Simulation summary

AgMgBa (space group P-6m2) | HSE06 hybrid DFT | lowest optical phonon frequency at Γ (imaginary shown as negative) 66.59 cm^-1
Al2B3As3Sb2 (space group Imm2), at a pressure of 16 GPa | MACE-MPA-0 (machine-learned potential) (remark: doubtful: it relaxed to a cell whose proportions differ from the given one's by over 8%) | lowest optical phonon frequency at Γ (imaginary shown as negative) 32.48 cm^-1
La2Co2AlSi (space group P4mm) | GGA-PBEsol | lowest optical phonon frequency at Γ (imaginary shown as negative) 91.08 cm^-1
V2ZrHfSi2 (space group I4mm) | PET-MAD-S 1.6 (machine-learned potential) | lowest optical phonon frequency at Γ (imaginary shown as negative) 128.3 cm^-1